crystal  symmetry  system  functional  remark  result
tetragonal STO  -  under biaxial strain of -3% in the (001) plane  MACE-MPA-0 (machine-learned potential)  -  strain energy E_s 21.68 meV atom⁻¹; half-trace of the in-plane stress tensor (compression negative) -9.691 GPa
InAuNi₂  P4/mmm  -  SCAN+rVV10  -  DOS near E_F (about ±0.2 eV) 0.335 states/eV per atom; average Fermi velocity 3.445 10⁵ m/s
R-3c GaF₃(10-14) on a Fm-3m NaCl(110) substrate  -  -  r2SCAN+rVV10  -  W_sep 0.785 J m-2; minimum interfacial distance 2.21 Å; interface dipole 2.30 eV
HfPd6Zn  P4/mmm  -  DFT-PBEsol  -  volume per atom 15 Å^3/atom
ZnPdCe  Pnma  -  DFT-r2SCAN  -  inverse volume compressibility 73.7 GPa
P6₃/mmc Os(0001) on a Fm-3m Cu(111) substrate  -  -  r2SCAN+rVV10  -  W_sep 4.36 J m-2; minimum interfacial distance 2.46 Å; work function difference (Os minus Cu) 0.384 eV
Rh₃Ir₃Sc₂B₄  P2/m  Pd substitutional on Rh (site 1 of 3), 1 of 6 replaced  BLYP  doubtful: it includes the strain energy of another functional's geometry  substitution energy E_sub 0.5 eV
YAgKCl₆  C2  -  r2SCAN+rVV10 shifted to the HSE06 gap  -  computed absorption onset energy minus bandgap 0.11 eV; photon energy hν at the 10 per micron onset of direct absorption 2.53 eV; direct absorption coefficient at 589 nm 0.83 per μm; limiting efficiency of a 0.5-micrometre-thick solar cell based on the direct absorption spectrum 16.3 %